Simulation summary

r²SCAN run on NiCoSe4 [P2/m] finished: cell volume = 108.2 Å³, number of formula units Z = 1
MACE-MPA-0 (machine-learned potential) run on Bi₃Sb [Pm, monoclinic] finished: cell volume = 144.0 Å³, number of formula units Z = 1, volume per atom = 35.99 Å³
PET-OMat-S (machine-learned potential) run on Ta₂VSi₆ [C222, orthorhombic] finished: cell volume (Z = 2) = 254.1 Å³
r2SCAN+rVV10 run on Sn₅Sb₂Te₈ [I4/mmm, tetragonal] finished: cell volume = 961.2 Å³, number of formula units Z = 2
GGA-PBEsol run on Ni₂GaAl₂ [P3̄m1, trigonal] finished: cell volume = 67.50 Å³, number of atoms in the cell = 5
optB88-vdW run on B2 CoAl [Pm-3m] finished: cell volume = 23.40 Å³, number of formula units Z = 1, volume per atom = 11.70 Å³
GGA-PBE run on Gd₂ZnIn [Fm3̄m, cubic] finished: cell volume = 412.6 Å³, number of atoms in the cell = 16
GGA-PBEsol run on Pb₃Si₅ [C222, orthorhombic] finished: cell volume = 342.4 Å³, number of atoms in the cell = 16
r²SCAN run on BaSrCa₂ [Cmcm, orthorhombic] finished: cell volume = 832.0 Å³, number of formula units Z = 4
GGA-PBEsol run on Ca2CoO3 [Immm] finished: cell volume = 141.9 Å³, number of formula units Z = 2
SevenNet-l3i5 (machine-learned potential) run on RuNiSi₂ [P2₁, monoclinic] finished: cell volume (8 atoms) = 98.84 Å³
SCAN run on SnSiGe₂ [P4̄m2, tetragonal] finished: cell volume = 99.02 Å³, number of formula units Z = 1
r²SCAN run on WZnAl₂ [I4/mmm, tetragonal] finished: cell volume (8 atoms) = 116.7 Å³
r²SCAN run on Ga₂AlN₃ [I4̄m2, tetragonal] finished: cell volume = 133.0 Å³, number of atoms in the cell = 12
HSE06+D3 run on Rb₂LiSb [P6₃/mmc, hexagonal] finished: cell volume = 275.7 Å³, number of atoms in the cell = 8
PBEsol+U+D4 run on CaCu₂SiSe₄ [I4̄2m, tetragonal] finished: cell volume (16 atoms) = 352.3 Å³